Computed values

Sc$_3$Hf$_4$NbN$_8$ in R-3m by r2SCAN => interband ε2 (0.5 eV) 51, interband ε2 (0.75 eV) 70, interband ε2 (1 eV) 45, interband ε2 (1.25 eV) 17, interband ε2 (1.5 eV) 8.2, interband ε2 (2 eV) 2.5
La$_3$Mo$_2$O$_{10}$ in P1 by r2SCAN+U shifted to the HSE06 gap => computed onset above band gap 0.12 eV, onset of direct absorption at 10 per μm 3.89 eV, direct absorption at 589 nm 0.78 per μm, efficiency of an ideal solar cell 0.5 μm thick by direct absorption 12.8 %
SiO$_2$ (101) [P4$_1$2$_1$2]/orthorhombic Si$_2$N$_2$O (010) by r2SCAN+rVV10 => work of separation 2.95 J/m², shortest distance across 1.58 Å, interface dipole 2.48 eV
Li$_2$VF$_6$ in P4$_2$/mnm by r2SCAN+U => elastic constant (C11) 92.9 GPa, elastic constant (C12) 48.8 GPa, elastic constant (C13) 31.5 GPa, elastic constant (C33) 107 GPa, elastic constant (C44) 35.0 GPa, elastic constant (C66) 43.5 GPa
LaRh$_2$Zn$_9$ in I4$_1$/amd by r2SCAN => interband ε2 (3 eV) 12, interband ε2 (5 eV) 5.8
Ba6TeS5 in C2/m, at 300 K by r2SCAN+rVV10 => lattice thermal conductivity (a) 3.2 W/(m K), lattice thermal conductivity (b) 2.9 W/(m K), lattice thermal conductivity (c) 3.3 W/(m K)
Bi$_2$Se$_2$S in R3m, point defect V$_\text{Se}$, at (0, 0, 0.39) on Wyckoff site 3a, growth optimized to form this defect by r2SCAN+rVV10 with HSE06 band edges (remark: further charges may be stable) => formation energy with Fermi level at valence band top (charge +2) -0.56 eV, formation energy with Fermi level at valence band top (charge +1) 0.37 eV, formation energy with Fermi level at valence band top (charge 0) 1.07 eV
fcc Rh, hydrogen hopping between interstitial positions by r2SCAN => migration barrier (in all three dimensions) 0.37 eV
FrEuF$_3$ in Pm-3m by r2SCAN => reflectance (450 nm) 4 %, reflectance (550 nm) 10 %, reflectance (633 nm) 9 %, reflectance (650 nm) 9 %
Mg$_3$Ag$_2$Al$_4$ in C2/m by r2SCAN => electrons per atom (filled shells, Ag 4d) 9.8, band centre from the Fermi level (filled shells, Ag 4d) -5.69 eV, electrons per atom (filled shells, Al 3p) 2.6, band centre from the Fermi level (filled shells, Al 3p) -3.31 eV
CaAg5Al2 in Immm by r2SCAN => elastic constant (C11) 73.8 GPa, elastic constant (C12) 64.0 GPa, elastic constant (C13) 58.9 GPa, elastic constant (C22) 129 GPa, elastic constant (C23) 61.6 GPa, elastic constant (C33) 103 GPa
TaNi$_2$TeSe in Pnma by r2SCAN+rVV10 => bulk modulus 56 GPa
YMnSiN, slab cut parallel to the (100) plane, ~7 Å thick, indexed on the ordered crystal's axes, outermost Mn replaced by Co by PBEsol => net moment 0.25 μB/atom
TiNbCo in Cmcm by r2SCAN => magnetisation 0.23 T, spin polarisation at Fermi level 16 %
Sc4RhPt2 in R-3m by r2SCAN => absorption of a small sphere in water (400 to 700 nm) 22 μm²/μm³, absorption of a small sphere in water (700 to 1350 nm) 5.2 μm²/μm³
SiBiSe$_3$ in R-3 by HSE06+D3(BJ) => energy of formation -0.46 eV/atom